r2SCAN gives TiW (Amm2) an ω_p of 4.5 eV, an rms Fermi velocity of 0.38 ×10⁶ m/s, a ħω_ln of 19 meV, an Allen–Dynes root-mean-square phonon frequency ω_2 of 22 meV, a λ⟨(ħω)²⟩ of 240 meV² and a phonon energy ħω where cumulative λ(ω) reaches λ/2 of 20 meV.